Mn4InGeC2 (P-6m2) was studied in r2SCAN, where its formation energy relative to the convex hull equals 64 meV per atom, its atomization energy per atom equals 4.36 eV per atom, its DOS at the Fermi level equals 0.29 per eV per atom, its γ_band equals 5.36 mJ/(mol K²) and its density ρ equals 7.38 g/cm^3. Within r2SCAN, Mn3Fe9C4 (P1) is found to have a formation energy relative to the convex hull of 147 meV per atom, an atomization energy per atom of 5.01 eV per atom, a DOS at the Fermi level of 0.38 per eV per atom, a γ_band of 14.4 mJ/(mol K²) and a density ρ of 7.48 g/cm^3. Within r2SCAN, Ag2CoLa8 (No. 12) is found to have a formation energy relative to the convex hull of 50 meV per atom, an atomization energy per atom of 3.88 eV per atom, a DOS at the Fermi level of 0.97 per eV per atom, a γ_band of 25.1 mJ/(mol K²) and a density ρ of 6.37 g/cm^3. Ir2CuO6 (No. 150) was studied in r2SCAN, where its formation energy relative to the convex hull equals 66 meV per atom, its atomization energy per atom equals 4.68 eV per atom, its DOS at the Fermi level equals 0.59 per eV per atom, its γ_band equals 12.42 mJ/(mol K²), its density ρ equals 9.95 g/cm^3 and its E_form (SOC) equals -0.799 eV per atom. FeMnTi4 (No. 123) was studied in r2SCAN, where its formation energy relative to the convex hull equals 40 meV per atom, its atomization energy per atom equals 4.52 eV per atom, its DOS at the Fermi level equals 0.44 per eV per atom, its γ_band equals 6.24 mJ/(mol K²) and its density ρ equals 5.66 g/cm^3. Within r2SCAN, ScYSe2 (No. 160) is found to have a formation energy relative to the convex hull of 59 meV per atom, an atomization energy per atom of 5.17 eV per atom, a DOS at the Fermi level of 0.24 per eV per atom, a γ_band of 2.24 mJ/(mol K²) and a density ρ of 5.41 g/cm^3. NpSi3 (No. 221) was studied in r2SCAN, where its formation energy relative to the convex hull equals 113 meV per atom, its atomization energy per atom equals 4.89 eV per atom, its DOS at the Fermi level equals 0.48 per eV per atom, its γ_band equals 4.56 mJ/(mol K²), its density ρ equals 8.24 g/cm^3 and its E_form (SOC) equals -0.307 eV per atom. Within r2SCAN, Al9Ag4Sc11 (No. 65) is found to have a formation energy relative to the convex hull of 32 meV per atom, an atomization energy per atom of 4.07 eV per atom, a DOS at the Fermi level of 0.55 per eV per atom, a γ_band of 31.4 mJ/(mol K²) and a density ρ of 4.16 g/cm^3.